## LiAg2Al [Fm-3m]
PBEsol results
volume of the conventional unit cell: 242.8 Å³
number of formula units Z: 4
volume per atom: 15.18 Å³

## hexagonal WC [P-6m2]
vdW-DF3-opt2 results
volume of the conventional unit cell: 20.84 Å³
number of atoms in the cell: 2